1. TiAg5 (space group Cmmm): r²SCAN volume of the unit cell (12 atoms) 208.2 Å³
2. TlOH (space group R3m, no. 160): optB86b-vdW volume of the conventional unit cell (hexagonal axes, Z = 3) 164.7 Å³
3. ZrVSn (space group I4/mmm, no. 139): r²SCAN unit cell volume (Z = 4) 235.0 Å³
4. Fe2CoPt (space group Pmm2): EAM (force field) (remark: doubtful: it relaxed to a cell whose proportions differ from the given one's by over 8%) volume of the conventional unit cell (Z = 3) 140.0 Å³
5. SnGeSi₈ (space group Imm2, no. 44): PET-OMat-S (machine-learned potential) cell volume 440.5 Å³, number of atoms in the cell 20
6. Sr3Ir2O9 (space group R-3): r²SCAN cell volume (hexagonal axes) 1099 Å³, number of atoms in the cell 84
7. TiWNbC₃ (space group P3m1, no. 156): HSE06 unit cell volume (Z = 1) 62.29 Å³
8. ZrTiO4 (space group I-4m2): MS0 volume of the unit cell (12 atoms) 155.4 Å³
9. AsPTe3 (space group C2/m): PET-OMAD-S+D3(BJ) (machine-learned potential) volume of the conventional unit cell 486.4 Å³, number of formula units Z 4
10. Al₂MnNi (space group P4/mmm, no. 123): PET-OMat-S (machine-learned potential) unit cell volume (Z = 1) 50.31 Å³
11. LaIn₂ (space group P6/mmm, no. 191): MACE-MPA-0 (machine-learned potential) cell volume 85.58 Å³, number of atoms in the cell 3
12. Sc₃HfTi₂P₆ (space group C2/m, no. 12): PBEsol cell volume V (Z = 2) 404.1 Å³